Computed values

Crystal; Symmetry; Functional; Electron eff. mass (ab plane) [m0]; Effective mass of electrons along the crystallographic c axis [m0]
Rb2K2BeP2 (rubidium potassium beryllium phosphide); R-3m; r²SCAN+rVV10; 0.33; 0.34